Computed values

## Zr2CoPdCu in P21/m
r2SCAN results
DOS at the Fermi level: 0.71 per eV per atom

## S4Se2TaV2 in P3m1, #156
r²SCAN+rVV10 results
DOS at the Fermi level: 0.20 per eV per atom

## Sc3Ga4Ge2 in P-62m
r2SCAN results
DOS at the Fermi level: 0.39 per eV per atom

## Ta2MoSe6 in C2/m
r²SCAN+rVV10 results
DOS at the Fermi level: 0.29 per eV per atom

## Ga3HfNi4 in P4/mmm, #123
r2SCAN results
DOS at the Fermi level: 0.47 per eV per atom

## H5La2 in I4_1/amd, #141
r2SCAN results
DOS at the Fermi level: 0.17 per eV per atom

## Ca4GaN in Cmcm, #63
r²SCAN+rVV10 results
DOS at the Fermi level: 0.40 per eV per atom

## Ge4SbTe5 in Immm, #71
r²SCAN+rVV10 results
DOS at the Fermi level: 0.41 per eV per atom

## BaGeSn in P6_3/mmc, #194
r2SCAN results
DOS at the Fermi level: 0.098 per eV per atom

## Ga3Pt2Sr4 in C2/m, #12
r2SCAN results
DOS at the Fermi level: 0.38 per eV per atom

## N6PZr3 in Cmc2_1, #36
r2SCAN results
DOS at the Fermi level: 0.11 per eV per atom

## B4ErRe in Pbam, #55
r2SCAN results
DOS at the Fermi level: 0.25 per eV per atom

## Co3Sc2Si in R-3m, #166
r2SCAN results
DOS at the Fermi level: 0.53 per eV per atom

## LaTe6Y4 in Cmcm, #63
r²SCAN+rVV10 results
DOS at the Fermi level: 0.38 per eV per atom

## CmPdCuSi2 in I-4m2, #119
r2SCAN results
DOS at the Fermi level: 0.33 per eV per atom

## AgCu7 in P4/mmm, #123
r2SCAN results
DOS at the Fermi level: 0.30 per eV per atom

## GeMo2Ni3 in P6_3/mmc, #194
r2SCAN results
DOS at the Fermi level: 0.69 per eV per atom

## Au5Ga4Sr2 in Fmmm, #69
r2SCAN results
DOS at the Fermi level: 0.39 per eV per atom

## In4NbRh5 in P4/mmm, #123
r2SCAN results
DOS at the Fermi level: 0.55 per eV per atom

## F12K4NaNi3 in Im-3m, #229
r²SCAN+U results
DOS at the Fermi level: 0.22 per eV per atom

## Ba3Pt2Sb3 in Cmcm, #63
r²SCAN+rVV10 results
DOS at the Fermi level: 0.24 per eV per atom

## TbRe2 in P63/mmc
r2SCAN results
DOS at the Fermi level: 0.73 per eV per atom

## Al8Pt3Sc3 in C2/m, #12
r2SCAN results
DOS at the Fermi level: 0.34 per eV per atom

## S4Sc3 in C2/m, #12
r2SCAN results
DOS at the Fermi level: 0.38 per eV per atom

## Mg4Pd15Sn in P4/mmm
r2SCAN results
DOS at the Fermi level: 0.82 per eV per atom

## Al2BaZn in R-3m, #166
r2SCAN results
DOS at the Fermi level: 0.58 per eV per atom

## PtY3 in Pnma, #62
r2SCAN results
DOS at the Fermi level: 0.97 per eV per atom

## Nb2Ta5Ti in I4/mmm, #139
r2SCAN results
DOS at the Fermi level: 1.38 per eV per atom

## Mg3Rh2Si3 in Pnma, #62
r2SCAN results
DOS at the Fermi level: 0.39 per eV per atom

## Pa8TiS17 in C2/m
r2SCAN results
DOS at the Fermi level: 0.33 per eV per atom

## Mg14ScY in P4/mmm, #123
r2SCAN results
DOS at the Fermi level: 0.53 per eV per atom

## Ce2In5Pd4 in P2_1/m, #11
r2SCAN results
DOS at the Fermi level: 0.49 per eV per atom